At the WC level, Mg3ZnSe4 (P3m1) shows a unit cell volume (8 atoms) of 205.9 Å³ and a volume per atom of 25.74 Å³.
According to GGA-PBEsol, ScAs (F-43m) has a unit cell volume (8 atoms) of 221.2 Å³.
At the r2SCAN+rVV10 level, L11 PtCu (R-3m, no. 166) shows a unit cell volume (hexagonal axes) of 80.70 Å³ and a number of atoms in the cell of 6.
At the HSE level, tetragonal Zr2RuOsFe2Sn2 (P-42m, no. 111) shows a unit cell volume (16 atoms) of 252.6 Å³.
According to r²SCAN, tetragonal LaSbO (I4/mmm, no. 139) has a unit cell volume of 289.9 Å³, a number of formula units Z of 4 and a volume per atom of 24.16 Å³.
At the r²SCAN level, layered perovskite strontium pyroniobate (Cmc21, no. 36) shows a unit cell volume (Z = 4) of 611.8 Å³.
According to SevenNet-0 (machine-learned potential), orthorhombic HfZrNbN3 (Imm2, no. 44) has a unit cell volume (Z = 2) of 141.0 Å³.
According to r²SCAN, cubic CoAgAl2 (Fm-3m, no. 225) has a unit cell volume (Z = 4) of 217.2 Å³.